Calculated properties

LDA run on chalcopyrite BeCN2 (space group I-42d, #122) finished: unit cell volume (16 atoms) = 95.45 Å³
PBEsol run on InLa2CaS (space group P4/mmm, #123) finished: volume of the conventional unit cell (Z = 1) = 155.8 Å³, volume per atom = 31.16 Å³
r2SCAN run on Mg2CaSrNa2Si2N6 (space group C2, #5) finished: cell volume V = 352.8 Å³, number of formula units Z = 2
revPBE run on cuprite (Cu2O) finished: conventional cell volume = 81.21 Å³, number of formula units Z = 2, volume per atom = 13.53 Å³
r2SCAN+SOC run on Cu4PdY (space group R3m, #160) finished: volume of the conventional unit cell (hexagonal axes, 18 atoms) = 269.2 Å³, volume per atom = 14.96 Å³
GAM run on IrKSe2 (space group P-3m1, #164) finished: volume of the unit cell (4 atoms) = 97.31 Å³, volume per atom = 24.33 Å³
r2SCAN+SOC run on Ta4AuC2P (space group P-6m2) finished: unit cell volume = 112.7 Å³, number of atoms in the cell = 8, volume per atom = 14.09 Å³
r2SCAN run on Sr6Sb2AsBr3 (space group C2/m, #12) finished: volume of the conventional unit cell = 861.1 Å³, number of atoms in the cell = 24, volume per atom = 35.88 Å³
MACE-MPA-0 (machine-learned potential) run on Mg4S2SeTe (space group P3m1, #156) finished: unit-cell volume = 215.4 Å³, number of formula units Z = 1
TM run on Ge2HgS2Te (space group P-3m1, #164) finished: conventional cell volume = 129.4 Å³, number of atoms in the cell = 6
r2SCAN0 run on cubic Y2O3 finished: cell volume = 1182 Å³, number of formula units Z = 16
r2SCAN+U run on FeCuBaF7 (space group Cc, #9) finished: unit cell volume (Z = 4) = 527.2 Å³
PET-OMat-S (machine-learned potential) run on Ca4Ba (space group I4/m, #87) finished: unit cell volume = 460.1 Å³, number of formula units Z = 2
HSE06 run on Hg2Os2LaC (space group P4/mmm, #123) finished: conventional cell volume = 108.6 Å³, number of formula units Z = 1, volume per atom = 18.10 Å³
PBE run on Ba4CaZr5O15 (space group Cmmm) finished: unit cell volume (50 atoms) = 745.6 Å³
r2SCAN run on CoMgCaH5 (space group P4/nmm, #129) finished: unit cell volume = 148.3 Å³, number of formula units Z = 2
r2SCAN+rVV10 run on V2FeSe5 (space group Cmcm, #63) finished: volume of the conventional unit cell (32 atoms) = 673.9 Å³
PET-MAD-S 1.6 (machine-learned potential) run on AuRu4Sc5 (space group P4/mmm, #123) finished: unit cell volume = 168.7 Å³, number of formula units Z = 1
r2SCAN run on Zn15Ag2Sc2 (space group R-3m, #166) finished: cell volume (hexagonal axes) = 869.2 Å³, number of atoms in the cell = 57
optB86b-vdW run on NbS (space group I4_1md, #109) finished: unit-cell volume = 125.5 Å³, number of atoms in the cell = 8, volume per atom = 15.69 Å³
revPBE+D3(BJ) run on CdPbSSe (space group R3m, #160) finished: unit cell volume (hexagonal axes, 12 atoms) = 286.5 Å³, volume per atom = 23.88 Å³
PBE run on AlSc3N4 (space group Pm, #6) finished: conventional cell volume = 102.4 Å³, number of formula units Z = 1
r2SCAN run on HfSiS (space group Pnma) finished: unit-cell volume = 217.3 Å³, number of formula units Z = 4
r2SCAN run on Si2S3O (space group C2, #5) finished: unit cell volume (Z = 2) = 246.8 Å³
LDA run on Sn2Pb3SeTe4 (space group R-3m, #166) finished: conventional cell volume (hexagonal axes, 30 atoms) = 912.0 Å³
PBEsol run on Sc2InAl (space group P4/mmm) finished: conventional cell volume = 80.97 Å³, number of formula units Z = 1
SevenNet-l3i5 (machine-learned potential) run on NiSc2Mg2 (space group Fmmm, #69) finished: volume of the unit cell = 403.8 Å³, number of atoms in the cell = 20
PBEsol run on Ru5CrV6 (space group Immm, #71) finished: unit cell volume (24 atoms) = 309.4 Å³
MACE-MPA-0 (machine-learned potential) run on Bi4InAl3Rb4H4 (space group P3m1, #156) finished: conventional cell volume = 474.2 Å³, number of formula units Z = 1, volume per atom = 29.64 Å³
PBEsol run on α-BiLi finished: unit-cell volume = 46.19 Å³, number of atoms in the cell = 2
PBEsol run on CuIr2La2 (space group Immm, #71) finished: cell volume V (10 atoms) = 207.0 Å³
HSE06+D3(BJ) run on AsN2F5 (space group Immm, #71) finished: unit-cell volume = 263.7 Å³, number of formula units Z = 2